Simulation summary

Crystal & Symmetry & System & Method & Result \\
\hline
K2Na(O2)2 & Ibam & - & HSE06 & computed band gap 0.36 eV \\
monoclinic Fr$_{2}$Rb$_{3}$KH$_{6}$ & Cm & - & MGGAC & reciprocal of the direction-averaged inverse hole effective mass 0.940 m0 \\
trigonal Mg$_{2}$Pd$_{3}$Sb & P$\bar{3}$m1 & - & PET-MAD-S 1.6 (machine-learned potential) & elastic constant C$_{44}$ 24.81 GPa; Poisson's ratio (Hill) 0.365; isotropic aggregate V$_{P}$ 4.088 km/s; polycrystalline transverse sound velocity 1.883 km/s; Debye temperature Θ$_{D}$ from the average sound velocity 247.5 K \\
orthorhombic Ag$_{2}$SbBS$_{4}$ & Pmn2$_{1}$ & - & r2SCAN & strongest infrared line wavenumber 627 1/cm; intensity of the strongest IR band 1166 km/mol; ΣI_IR 3935 km/mol; largest ω$_{LO}$ among the polar modes 660 1/cm \\
triclinic C$_{9}$H$_{7}$As$_{3}$ & P$\bar{1}$ & pressure: 2 GPa & CAM-B3LYP & computed band gap 3.71 eV \\
Mg7PdMo16O32 & I-42m & - & r²SCAN+U & volume per atom 12.2 Å^3/atom \\
hexagonal Ba$_{2}$Cu$_{2}$SbP & P$\bar{6}$m2 & - & r²SCAN+rVV10 & optical dielectric constant (real part, 633 nm) 9.7; ε″(633 nm) 10 \\
tetragonal Sr$_{2}$Zn$_{4}$AlSn$_{3}$ & P$\bar{4}$m2 & - & r2SCAN & Sr 4d PDOS at E$_{F}$ (states/eV/Sr atom) 0.22; Zn 3d PDOS at E$_{F}$ (states/eV/Zn atom) 0.009; Al 3p PDOS at E$_{F}$ (states/eV/Al atom) 0.34; Sn 5s PDOS at E$_{F}$ (states/eV/Sn atom) 0.030; Sn 5p PDOS at E$_{F}$ (states/eV/Sn atom) 0.27 \\
trigonal HgAsO$_{3}$ & P$\bar{3}$1m & - & r²SCAN shifted to the HSE06 gap & refractive index at 589 nm (E ⊥ c) 1.97; refractive index at 589 nm for light polarized along c 2.32 \\
Ca2Bi2O2S3 & C2/m & - & r2SCAN & electron effective mass m$_{n}$* (density of states) 0.98 m0; effective density of states in the conduction band at 300 K 2.4e+19 cm⁻³; energy separation to the next conduction band 0.77 eV; effective mass of holes 0.92 m0; hole density-of-states effective mass 1.0 m0; VB effective density of states at 300 K 2.7e+19 cm⁻³ \\
GaP (100) (F$\bar{4}$3m)/SrMoO$_{4}$ (001) (I4$_{1}$/a) & - & - & r²SCAN+rVV10 with HSE06 band edges & VBO (GaP − SrMoO$_{4}$) 4.26 eV; CBO (GaP − SrMoO$_{4}$) 1.29 eV \\
(001)-oriented monoclinic InNb$_{3}$O$_{9}$ surface & P2$_{1}$ & top layer 2 O, then In, O and O, from the bulk band edges & HSE06 & valence band maximum below the vacuum level 8.44 eV \\